Computed values

When B on Al's site next to Zr on Al's site in wurtzite AlN (P63mc) is calculated with PBE0 (remark: some electrons of B_Al–Zr_Al(-2) may be the host's own), the transition level above valence band (-1/-2) is 5.88 eV.
We ran r2SCAN with HSE06 band edges on a vacancy on the gallium sublattice in monoclinic Cu1 Ga1 Se3 Zn1 (No. 8) (remark: further charges may be stable) and found that its transition level above valence band (-2/-3) is 1.16 eV and its transition level below conduction band (-2/-3) is 0.03 eV.